First-principles data

formula & symmetry & case & functional & result \\
\hline
2H epsilon-GaSe & - & Br-for-Se substitution (Br_{Se}), on the 2g position, fractional coordinates 0, 0, 0.35 & r2SCAN+rVV10 with HSE06 band edges & zero phonon line (hole capture at charge 0) 1.18 eV; relaxation energy (hole capture at charge 0) 0.68 eV; mean phonon energy (hole capture at charge 0) 15 meV; lower bound on the Huang Rhys factor (hole capture at charge 0) 45.9; classical barrier to nonradiative capture (hole capture at charge 0) 0.09 eV; emission peak if radiative (hole capture at charge 0) 0.50 eV \\
zinc-blende AlP & F-43m, no. 216 & Ti-for-Al substitution (Ti_{Al}) & HSE06 hybrid DFT & zero phonon line (electron capture at charge +1) 1.26 eV; relaxation energy (electron capture at charge +1) 0.21 eV; mean phonon energy (electron capture at charge +1) 48 meV; lower bound on the Huang Rhys factor (electron capture at charge +1) 4.4; classical barrier to nonradiative capture (electron capture at charge +1) 1.29 eV; emission peak if radiative (electron capture at charge +1) 1.04 eV \\